Simulation summary

rhombohedral MnAl2Sb2(PO4)6 in R-3 was studied in r²SCAN+U shifted to the HSE06 gap, where its E_onset (direct absorption, α = 1/μm) equals 5.74 eV, its calculated absorption onset relative to the band gap equals 0.44 eV, its E_onset (direct absorption, α = 10/μm) equals 6.09 eV, its linear absorption coefficient (direct transitions, 589 nm) equals 0.00 per μm and its theoretical maximum power conversion efficiency of a 0.5 μm thick solar cell from direct absorption equals 0.0 %.
trigonal barium niobium oxide (Ba4Nb2O9) in P-3m1 was studied in r²SCAN shifted to the HSE06 gap, where its E_onset (direct absorption, α = 1/μm) equals 4.81 eV, its calculated absorption onset relative to the band gap equals 0.32 eV, its E_onset (direct absorption, α = 10/μm) equals 4.97 eV, its linear absorption coefficient (direct transitions, 589 nm) equals 0.00 per μm and its theoretical maximum power conversion efficiency of a 0.5 μm thick solar cell from direct absorption equals 0.0 %.
monoclinic sodium manganese fluoride (Na3MnF6) in P21/c was studied in r²SCAN+U shifted to the HSE06 gap, where its E_onset (direct absorption, α = 1/μm) equals 5.47 eV, its calculated absorption onset relative to the band gap equals 1.87 eV, its E_onset (direct absorption, α = 10/μm) equals 7.03 eV, its linear absorption coefficient (direct transitions, 589 nm) equals 0.00 per μm and its theoretical maximum power conversion efficiency of a 0.5 μm thick solar cell from direct absorption equals 0.2 %.
Within r²SCAN shifted to the HSE06 gap + SOC, rhombohedral SrPo(BO3)2 in R-3 is found to have an E_onset (direct absorption, α = 1/μm) of 3.92 eV, a calculated absorption onset relative to the band gap of 0.02 eV, an E_onset (direct absorption, α = 10/μm) of 3.95 eV, a linear absorption coefficient (direct transitions, 589 nm) of 0.00 per μm and a theoretical maximum power conversion efficiency of a 0.5 μm thick solar cell from direct absorption of 0.1 %.
Within r²SCAN shifted to the HSE06 gap, monoclinic KNaBa2(BO3)2 in C2/m is found to have an E_onset (direct absorption, α = 1/μm) of 5.98 eV, a calculated absorption onset relative to the band gap of 0.86 eV, an E_onset (direct absorption, α = 10/μm) of 7.20 eV, a linear absorption coefficient (direct transitions, 589 nm) of 0.00 per μm and a theoretical maximum power conversion efficiency of a 0.5 μm thick solar cell from direct absorption of 0.0 %.
triclinic C16H12FNO5S in P-1 was studied in r²SCAN+rVV10 shifted to the HSE06 gap, where its E_onset (direct absorption, α = 1/μm) equals 4.48 eV, its calculated absorption onset relative to the band gap equals 0.04 eV, its E_onset (direct absorption, α = 10/μm) equals 4.99 eV, its linear absorption coefficient (direct transitions, 589 nm) equals 0.00 per μm and its theoretical maximum power conversion efficiency of a 0.5 μm thick solar cell from direct absorption equals 0.0 %.
Within r²SCAN shifted to the HSE06 gap, GdC6N9 in Cmcm is found to have an E_onset (direct absorption, α = 1/μm) of 4.83 eV, a calculated absorption onset relative to the band gap of 0.09 eV, an E_onset (direct absorption, α = 10/μm) of 5.42 eV, a linear absorption coefficient (direct transitions, 589 nm) of 0.00 per μm and a theoretical maximum power conversion efficiency of a 0.5 μm thick solar cell from direct absorption of 0.0 %.
Within r²SCAN+rVV10 shifted to the HSE06 gap, monoclinic C4H2Cl2N4O3 in P21/c is found to have an E_onset (direct absorption, α = 1/μm) of 4.34 eV, a calculated absorption onset relative to the band gap of 0.01 eV, an E_onset (direct absorption, α = 10/μm) of 4.36 eV, a linear absorption coefficient (direct transitions, 589 nm) of 0.00 per μm and a theoretical maximum power conversion efficiency of a 0.5 μm thick solar cell from direct absorption of 0.0 %.